Computed values

Na3MnNp2Se6 in #12 was studied in r2SCAN+rVV10, where its average Bader volume per Na atom equals 9.5 Å3, its average Bader volume per Mn atom equals 13.3 Å3, its average Bader volume per Np atom equals 20.9 Å3 and its average Bader volume per Se atom equals 35.8 Å3. Within r2SCAN+U, CuSeO4·H2O in P-1 is found to have an average Bader volume per Cu atom of 9.5 Å3, an average Bader volume per H atom of 1.7 Å3, an average Bader volume per Se atom of 8.1 Å3 and an average Bader volume per O atom of 15.0 Å3. TaRh5Al4 in #123 was studied in DFT-r2SCAN, where its average Bader volume per Ta atom equals 14.1 Å3, its average Bader volume per Rh atom equals 20.6 Å3 and its average Bader volume per Al atom equals 4.9 Å3. TiNi12Ga3 in P4/mmm was studied in DFT-r2SCAN, where its average Bader volume per Ti atom equals 8.8 Å3, its average Bader volume per Ni atom equals 11.4 Å3 and its average Bader volume per Ga atom equals 11.0 Å3. Mn3Ti3S8 in #166 was studied in DFT-r2SCAN, where its average Bader volume per Mn atom equals 12.8 Å3, its average Bader volume per Ti atom equals 9.4 Å3 and its average Bader volume per S atom equals 25.4 Å3. ZrFeAl2 in #11 was studied in DFT-r2SCAN, where its average Bader volume per Zr atom equals 15.5 Å3, its average Bader volume per Fe atom equals 23.6 Å3 and its average Bader volume per Al atom equals 12.9 Å3. NiCo3O8 in #12 was studied in r2SCAN+U, where its average Bader volume per Ni atom equals 6.7 Å3, its average Bader volume per Co atom equals 6.7 Å3 and its average Bader volume per O atom equals 11.9 Å3. Within r2SCAN+rVV10, CsNaYCl5 in #15 is found to have an average Bader volume per Cs atom of 39.0 Å3, an average Bader volume per Na atom of 10.4 Å3, an average Bader volume per Y atom of 13.9 Å3 and an average Bader volume per Cl atom of 36.8 Å3. Nb2VFe5B2 in #127 was studied in DFT-r2SCAN, where its average Bader volume per Nb atom equals 12.6 Å3, its average Bader volume per V atom equals 10.0 Å3, its average Bader volume per Fe atom equals 11.7 Å3 and its average Bader volume per B atom equals 8.4 Å3. YMg2Ga3 in P-3m1 was studied in DFT-r2SCAN, where its average Bader volume per Y atom equals 16.5 Å3, its average Bader volume per Mg atom equals 6.9 Å3 and its average Bader volume per Ga atom equals 29.9 Å3. Within DFT-r2SCAN, Ca2La2PdPt2 in #12 is found to have an average Bader volume per Ca atom of 17.4 Å3, an average Bader volume per La atom of 25.2 Å3, an average Bader volume per Pd atom of 38.5 Å3 and an average Bader volume per Pt atom of 38.3 Å3. PaF4 in #114 was studied in DFT-r2SCAN, where its average Bader volume per Pa atom equals 16.2 Å3 and its average Bader volume per F atom equals 13.2 Å3. K2MnF4 in I4/mmm was studied in r2SCAN+U, where its average Bader volume per K atom equals 19.8 Å3, its average Bader volume per Mn atom equals 9.4 Å3 and its average Bader volume per F atom equals 16.2 Å3. Within DFT-r2SCAN, Na2Zn3SnAs4 in #8 is found to have an average Bader volume per Na atom of 10.0 Å3, an average Bader volume per Zn atom of 16.2 Å3, an average Bader volume per Sn atom of 23.8 Å3 and an average Bader volume per As atom of 33.2 Å3. Within DFT-r2SCAN, ZrMo in Imma is found to have an average Bader volume per Zr atom of 15.7 Å3 and an average Bader volume per Mo atom of 22.0 Å3. Mg7FeSi4O16 in P-1 was studied in r2SCAN+U, where its average Bader volume per Mg atom equals 4.7 Å3, its average Bader volume per Fe atom equals 9.8 Å3, its average Bader volume per Si atom equals 2.8 Å3 and its average Bader volume per O atom equals 14.8 Å3. Within DFT-r2SCAN, La6Al2GeS14 in #143 is found to have an average Bader volume per La atom of 20.8 Å3, an average Bader volume per Al atom of 5.0 Å3, an average Bader volume per Ge atom of 12.2 Å3 and an average Bader volume per S atom of 28.4 Å3. TlBiSnS3 in #11 was studied in r2SCAN+rVV10, where its average Bader volume per Tl atom equals 29.3 Å3, its average Bader volume per Bi atom equals 21.9 Å3, its average Bader volume per Sn atom equals 22.7 Å3 and its average Bader volume per S atom equals 27.3 Å3. ZrFe3Si2 in #12 was studied in DFT-r2SCAN, where its average Bader volume per Zr atom equals 13.9 Å3, its average Bader volume per Fe atom equals 12.5 Å3 and its average Bader volume per Si atom equals 15.5 Å3. KBiSnBr6 in #102 was studied in r2SCAN+rVV10, where its average Bader volume per K atom equals 21.3 Å3, its average Bader volume per Bi atom equals 22.3 Å3, its average Bader volume per Sn atom equals 23.6 Å3 and its average Bader volume per Br atom equals 42.5 Å3. Within DFT-r2SCAN, AuSb in #194 is found to have an average Bader volume per Au atom of 22.5 Å3 and an average Bader volume per Sb atom of 24.9 Å3. AgGeIrO6 in #15 was studied in DFT-r2SCAN, where its average Bader volume per Ag atom equals 14.9 Å3, its average Bader volume per Ge atom equals 6.2 Å3, its average Bader volume per Ir atom equals 10.7 Å3 and its average Bader volume per O atom equals 12.0 Å3. C12H16AgClN4O6 in #114 was studied in r2SCAN+rVV10, where its average Bader volume per Ag atom equals 19.7 Å3, its average Bader volume per C atom equals 8.6 Å3, its average Bader volume per O atom equals 16.9 Å3, its average Bader volume per N atom equals 20.0 Å3, its average Bader volume per H atom equals 6.1 Å3 and its average Bader volume per Cl atom equals 5.6 Å3. Within DFT-r2SCAN, Zr5FePt2 in #55 is found to have an average Bader volume per Zr atom of 15.5 Å3, an average Bader volume per Fe atom of 23.0 Å3 and an average Bader volume per Pt atom of 28.8 Å3.